{"formula": "LuPd(110) on SrSnO₃(001)", "xc": "r2SCAN+rVV10 with HSE06 band edges", "remark": "this method failed a lab check: a barrier's change between two metals on one substrate", "E_c − E_F at the interface [eV]": -0.208, "E_F − E_v at the interface [eV]": 3.78}
{"formula": "hexagonal CaInPb intermetallic", "sg": "P6₃/mmc", "case": "under an applied pressure of 2 GPa", "xc": "r²SCAN", "volume [Å³ per atom]": 27}
{"formula": "orthorhombic VRh intermetallic", "sg": "Cmmm", "case": "neutral missing vanadium atom (Va_V), V-rich regime", "xc": "r²SCAN", "defect formation enthalpy ΔH_f [eV]": 2.1}
{"formula": "monoclinic MgZnGe₂O₆", "sg": "C2/c", "xc": "r2SCAN shifted to the HSE06 gap", "n(589 nm) at 32° from the a axis": 1.82, "index of refraction for b-polarized light (589 nm)": 1.82, "index of refraction at 589 nm for light polarized 44° from the c-axis": 1.84}
{"formula": "orthorhombic BaScAgTe₂Se", "sg": "Cmcm", "xc": "r²SCAN", "electron band mass [mₑ]": 0.60}
{"formula": "orthorhombic Rb₂CdSiS₄", "sg": "Fddd", "xc": "r2SCAN+rVV10", "silicon electric field gradient (V_zz) [×10²¹ V/m²]": -0.199, "Si-site field-gradient asymmetry parameter": 0.54, "sulfur electric field gradient (V_zz) [×10²¹ V/m²]": -8.94, "S-site field-gradient asymmetry parameter": 0.99, "absolute value of the nuclear quadrupole coupling constant of sulfur [MHz]": 15.0, "S NQR frequency ν_NQR (highest line) [MHz]": 8.65}
{"formula": "trigonal LiMnIrO₆ (lithium manganese iridium oxide)", "sg": "P3̄1m", "xc": "vdW-DF2", "remark": "doubtful: it includes the strain energy of another functional's geometry", "ΔE_f [eV/atom]": -1.5}
{"formula": "monoclinic C₄H₆Mn₂O₆", "sg": "P2₁/c", "xc": "r2SCAN+U+rVV10", "highest phonon frequency ω_max [cm^-1]": 3796, "highest zone-center longitudinal optical phonon frequency [cm^-1]": 3796, "average phonon frequency [cm^-1]": 918, "Debye characteristic temperature from the first moment of the phonon spectrum [K]": 1761, "width of the largest phonon bandgap [cm^-1]": 1378, "E_ZPE [meV/atom]": 170.8}
{"formula": "monoclinic Sn₃O(PO₄)₃", "sg": "P2₁/m", "xc": "r²SCAN", "plasma energy [eV]": 1.62, "root mean square (RMS) electron velocity on the Fermi surface [×10⁵ m/s]": 4.23, "electrical resistivity times electron MFP [×10⁻¹⁶ Ω m²]": 78.9, "ħω_p,min [eV]": 0.23, "largest principal plasma frequency [eV]": 2.76, "ρλ product along the best axis [×10⁻¹⁶ Ω m²]": 27.2}
{"formula": "tetragonal DyCoGa₅ intermetallic", "sg": "P4/mmm", "xc": "r²SCAN", "wavelength of the reflectance dip [nm]": 620, "reflectivity at the bottom of the spectral dip [%]": 51}
{"formula": "tetragonal Mg₆CuZn intermetallic", "sg": "I4/mmm", "xc": "PET-OMat-S (machine-learned potential)", "remark": "without LO-TO splitting", "top zone-centre optical mode [cm^-1]": 248}
{"formula": "triclinic C₁₀H₂₄CoN₂O₁₆S₂", "sg": "P1̄", "xc": "r2SCAN+U+rVV10 shifted to the HSE06 gap", "n(0)": 1.68, "optical dielectric constant": 2.82, "refractive index at 589 nm": 1.71, "static electronic birefringence": 0.283, "Δn(589 nm)": 0.322, "Abbe coefficient": 29}